DFT results

Task: estimate the r2SCAN+SOC result for tetragonal AuHfPtZr (P4mm, No. 99).
Answer: cell volume V 76.08 Å³ and number of atoms in the cell 4

Task: estimate the rVV10 result for Mg2VI6 (P-31m).
Answer: unit-cell volume (Z = 1) 304.2 Å³